First-principles data

## cubic Ru2SiGe (Fm-3m)
r2SCAN results
mean atomic volume: 13.0 Å^3/atom

## orthorhombic TiGaAuS4 (Imma)
r2SCAN+rVV10 results
mean atomic volume: 19.7 Å^3/atom